First-principles data

- RuRh (P-6m2): PET-OMAD-S (machine-learned potential) absolute entropy at 298.15 K 57.06 J/(mol K)
- Heusler Pd2MnSn: r2SCAN meta-GGA C_V at 50 K 43.6 J/(mol K), C_V at 100 K 76.4 J/(mol K), C_V at 200 K 92.8 J/(mol K), C_V at 298 K 96.4 J/(mol K), C_V at 600 K 98.8 J/(mol K), C_V at 1000 K 99.6 J/(mol K)